When AlFeV6 (Pm-3, No. 200) is calculated with DFT (r2SCAN), the net magnetic moment per formula unit is 0.6 μB.
We ran DFT (r2SCAN) on Cu2WTi3 (P4/mmm, No. 123) and found that its magnetic moment is 0.00 μB per formula unit.
We ran DFT-PBE on Al2ThC (P6_3/mmc, No. 194) and found that its net moment is 0.00 μB/formula unit.
We ran r2SCAN+rVV10 on KN3 (P2/m) and found that its total spin moment is 0.00 μB per formula unit.